First-principles data

With DFT (r2SCAN), we obtain for As2Zr in I4/mmm an enthalpy of formation of -0.87 eV atom⁻¹.

Calculations on NaLaReH7 in P-421m with DFT-PBEsol yield an enthalpy of formation of -0.38 eV atom⁻¹.

With vdW-DF-C09, we obtain for NaCl-type CdSe an enthalpy of formation of -0.52 eV atom⁻¹. Experimentally, CdSe (α, P63mc) has a formation enthalpy of -147.7 kJ/mol (298.15 K, second-law evaluation, Knudsen effusion vapour pressure).

With DFT (r2SCAN), we obtain for Al8Ba3Mg in Pmm2 an enthalpy of formation of -0.21 eV atom⁻¹.